First-principles data

| formula | space group | theory | result |
|---|---|---|---|
| CsSbS$_2$ | C2/c | PBE | unit-cell volume (Z = 4) 618.2 Å³ |
| CaFeO4 | I41/amd | r2SCAN+U | unit-cell volume 325.2 Å³; number of atoms in the cell 24 |
| LaSeCl | Pmmn | LDA | unit-cell volume (Z = 2) 167.6 Å³ |
| thorium copper germanide ThCu$_2$Ge$_2$ | I4/mmm | PET-OMat-S (machine-learned potential) | unit-cell volume (10 atoms) 177.7 Å³; volume per atom 17.77 Å³ |